Simulation summary

* AsSe2 (C2): vdW-DF3-opt2 unit-cell volume 596.4 Å³, number of formula units Z 8
* Sn2GePb (P3m1): PBE unit cell volume (Z = 1) 139.5 Å³
* TaNb3C2P2 (P3m1): HSE12+SOC unit cell volume (8 atoms) 106.8 Å³
* Co8Al3C (P422): r²SCAN unit cell volume 135.2 Å³, number of formula units Z 1, volume per atom 11.27 Å³
* CaCu2Si2 (I4/mmm): PBEsol cell volume V 157.9 Å³, number of formula units Z 2
* EuPtBi (Pnma): PBE volume of the unit cell 305.4 Å³, number of formula units Z 4
* TiNi4As2 (P4_2/mnm): PBE conventional cell volume 183.4 Å³, number of atoms in the cell 14, volume per atom 13.10 Å³
* Sm2Ho3Si4 (P21/c): r²SCAN cell volume 422.1 Å³, number of atoms in the cell 18, volume per atom 23.45 Å³
* TiO2 (Pnma): PET-OMat-S (machine-learned potential) volume of the conventional unit cell (12 atoms) 205.3 Å³
* RbKBi(BO3)(CO3) (R-3m): r2SCAN+rVV10 volume of the unit cell (hexagonal axes) 968.9 Å³, number of formula units Z 6
* Mg2ZnIn (Imm2): PET-MAD-S 1.6 (machine-learned potential) unit-cell volume (Z = 2) 164.6 Å³
* Ti2Os (P-3m1): LDA (remark: doubtful) unit cell volume 86.84 Å³, number of atoms in the cell 6
* Cs4HgGa2SiTe8 (Cc): r²SCAN conventional cell volume 2632 Å³, number of formula units Z 4, volume per atom 41.13 Å³
* GeBN2Cl (P1): r2SCAN+rVV10 unit cell volume 1276 Å³, number of formula units Z 15
* Al2(SeO4)3 (P2_13): r²SCAN unit cell volume 941.1 Å³, number of atoms in the cell 68
* Ni3O4 (Cmmm): r2SCAN+U volume of the conventional unit cell 138.7 Å³, number of atoms in the cell 14
* Ti3C2O (P6_3/mmc): r²SCAN unit-cell volume (Z = 2) 121.7 Å³
* Y5PdZn4 (P4/mmm): r²SCAN volume of the unit cell (Z = 1) 223.7 Å³
* Hf2N2O (I4/mmm): r²SCAN conventional cell volume 171.5 Å³, number of formula units Z 2
* cubic GeTiO3: PBEsol volume of the unit cell 56.57 Å³, number of atoms in the cell 5, volume per atom 11.31 Å³
* Ca2SnGeO6 (I4/m): LDA volume of the conventional unit cell 221.6 Å³, number of formula units Z 2
* Sc3CuGa5 (P-62m): r2SCAN+D3(BJ) volume of the conventional unit cell 149.9 Å³, number of atoms in the cell 9
* YFeRuAsP (C2): MACE-MPA-0 (machine-learned potential) unit cell volume (10 atoms) 157.8 Å³
* YTiGe (I4/mmm): LDA unit-cell volume 235.7 Å³, number of formula units Z 4, volume per atom 19.64 Å³